Computed values

With r²SCAN+rVV10 with HSE06 band edges, we obtain for Se on the Te site (Se<sub>Te</sub>) in Al<sub>2</sub>TeSe<sub>2</sub> (No. 109) (in the growth that favours it most) a formation energy in the +1 charge state with the Fermi level at the valence band maximum of 0.02 eV, a formation energy in the 0 charge state with the Fermi level at the valence band maximum of 0.17 eV and a formation energy in the -1 charge state with the Fermi level at the valence band maximum of 3.37 eV. Calculations on CaIrGe2Si (I4mm) with r2SCAN yield a formation enthalpy of -0.6 eV atom⁻¹. With r²SCAN, against HSE06's band edges, we obtain for Cr substituting for Si (Cr<sub>Si</sub>) in pyrite-type SiN<sub>2</sub> an acceptor level above the VBM of 1.44 eV and a deepest defect transition level, from the nearer of the VBM and CBM of 2.27 eV. With r²SCAN+U, we obtain for CoFe<sub>3</sub>V<sub>2</sub>O<sub>10</sub> (No. 1) a B<sub>0</sub> of 185 GPa. When Al2O3 (corundum, R-3c) is measured, the thermal conductivity is 0.3 W/(cm K) (in the basal plane, 298 K). When Al2O3 (α (sapphire), R-3c) is measured, the thermal conductivity is 35 W/(m K) (single crystal, along c). With r2SCAN, we obtain for alumina (Al<sub>2</sub>O<sub>3</sub>) (No. 12) (at 300 K) a lattice thermal conductivity κ<sub>L</sub> in the a direction of 30 W m-1 K-1, a b-direction phonon thermal conductivity k<sub>ph</sub> of 35 W m-1 K-1 and a LTC along the c-axis of 22 W m-1 K-1. With r2SCAN, we obtain for Pd<sub>2</sub>AgAs (No. 123) an average Bader volume per Pd atom of 16.1 Å³, an average Bader volume per Ag atom of 16.8 Å³ and an average Bader volume per As atom of 15.0 Å³. Calculations on Ba2Ag2AsP (P-6m2) with r²SCAN+rVV10 yield an average volume per atom of 27 Å³/atom. With HSE06, we obtain for In on the Cu site (In<sub>Cu</sub>) in CuIn<sub>2</sub>PS<sub>2</sub> (No. 119) (remark: further charges may be stable) a double donor level (+/2+) above E<sub>v</sub> of 0.93 eV, a double donor level (+/2+) below E<sub>c</sub> of 0.04 eV, a donor level (0/+) above E<sub>v</sub> of 0.97 eV and a donor level (0/+) below E<sub>c</sub> of 0.01 eV. Calculations on SrAl<sub>2</sub>GeO<sub>6</sub> (No. 15) (at 300 K) with r2SCAN yield an intragranular κ<sub>lat</sub> along the a axis (grain size 100 nm) of 2.2 W m-1 K-1, a lattice contribution to the thermal conductivity along b within one grain of size 100 nm of 1.7 W m-1 K-1 and an intragranular κ<sub>lat</sub> along the c axis (grain size 100 nm) of 3.1 W m-1 K-1. With r2SCAN, we obtain for Sr3IrZn (Pmmn) an electric field gradient (EFG) V<sub>zz</sub> at zinc nuclei of -6.00 ×10²¹ V/m², a zinc electric field gradient (EFG) asymmetry parameter of 0.26, a magnitude of e²qQ/h at the Zn site of 17.7 MHz and a frequency of the uppermost Zn NQR line of 5.24 MHz. Calculations on YCo<sub>3</sub>Si<sub>2</sub> (No. 191) with r2SCAN yield an unscreened Drude plasma energy of 4.40 eV, a smallest principal Drude plasma energy ħω_p of 2.61 eV, a lowest-energy plasmon of 18.75 eV, a localised surface plasmon Q factor (−ε<sub>1</sub>/ε<sub>2</sub>) for 633 nm light of 0.22, a solar absorptance α<sub>s</sub> (opaque) of 43 % and a visible light transmittance of a 10 nm film of 36 %. With r2SCAN, we obtain for Sr2MnRh3As4 (P-4m2) a magnitude of e²qQ/h at the Mn site of 13.3 MHz and a frequency of the uppermost Mn NQR line of 3.83 MHz. Calculations on SnRhCa2Ge (C2/m, No. 12) with r2SCAN yield a 400–700 nm absorption cross section per volume of a sphere in water in the small-particle limit of 22 μm²/μm³ and a 700–1350 nm absorption cross section per volume of a sphere in water in the small-particle limit of 8.3 μm²/μm³. With r2SCAN, we obtain for La3ScSn2 (Immm) a lightness (L*) of 73, a redness (a*) of 3, a CIELAB yellow-blue coordinate b* of 2 and a CIE 1976 a,b chroma of 4. With Boltzmann equation in r²SCAN+U, we obtain for Rb3MoO4 (P21/c) (temperature: 300) a mean relative phonon linewidth at 300 K (BTE, r2SCAN+U) of 10.51 %. Calculations on TiNbPt<sub>2</sub> (No. 123) with r2SCAN yield an average Ti Bader charge of 1.41 e, an average Nb Bader charge of 1.12 e and an average Pt Bader charge of -1.26 e. Calculations on CsCu<sub>2</sub>Sc<sub>3</sub>Se<sub>6</sub> (No. 12) with TASK yield a calculated bandgap of 1.2 eV. Calculations on Ag<sub>2</sub>ScAlO<sub>4</sub> (No. 10) (1 + 1 superlattice) with PBEsol yield a B<sub>0</sub> of 151 GPa. With r²SCAN+rVV10, we obtain for corundum-type vanadium sesquioxide (No. 167) (+2.4% uniaxial strain along [0001], other dimensions held) a magnetic moment per atom of 0.8 μ_B/atom. Calculations on SnPtS<sub>2</sub>Te<sub>2</sub> (No. 10) (-3.6% uniaxial strain along [100], other dimensions held) with r²SCAN+rVV10+SOC yield a density of states within about 0.2 eV of the Fermi energy of 0.103 states/eV per atom, a ΔE vs. the undeformed cell of 3.085 meV/atom and a uniaxial stress σ (positive in tension) of -1.058 GPa. Calculations on Tl substituting for Pb (Tl<sub>Pb</sub>) in PZT 20/80 (Pb<sub>5</sub>ZrTi<sub>4</sub>O<sub>15</sub>) (No. 35) (site 2a at 0 0 0) with DD-RSH-CAM yield a transition level (-/+) above E<sub>v</sub> of 0.98 eV and a transition level (-/+) below E<sub>c</sub> of 2.94 eV. Calculations on a film of fcc Ni(100) on cubic TaN(100) with r²SCAN+rVV10 yield a work of separation of 3.37 J m-2, a shortest distance across the interface of 2.23 Å and a Φ(Ni) − Φ(TaN) of 1.90 eV. With r2SCAN, we obtain for CaYNiS3 (Cmcm) a DOS at the Fermi level of 0.33 per eV per atom. Calculations on AgIr(SO<sub>4</sub>)<sub>2</sub> (No. 12) with HSE06 yield a calculated E<sub>g</sub> (direct) of 3.68 eV.